Calculated properties

PbPtSe3 [Cmcm]
functional: r²SCAN+rVV10
volume of the unit cell (20 atoms): 461.0 Å³

LuZrN2 [R-3m]
functional: DFT (r2SCAN)
volume of the unit cell (hexagonal axes): 150.5 Å³
number of atoms in the cell: 12

NaPt3B [P6/mmm]
functional: DFT-PBE
volume of the unit cell: 151.2 Å³
number of atoms in the cell: 10

Cs2Na2Sb2O5 [Cm]
functional: DFT-PBE
volume of the unit cell (Z = 2): 568.7 Å³

Au2MoO4 [Fd-3m]
functional: DFT-PBEsol
volume of the unit cell (Z = 8): 804.2 Å³

LaPd5 [P6/mmm]
functional: DFT (r2SCAN)
volume of the unit cell: 110.5 Å³
number of formula units Z: 1

CuAu-I ordered GaInAs2 [P-4m2]
functional: DFT-PBEsol
volume of the unit cell: 101.6 Å³
number of atoms in the cell: 4

GeSb2SeTe3 [Imm2]
functional: AM05
volume of the unit cell: 429.6 Å³
number of formula units Z: 2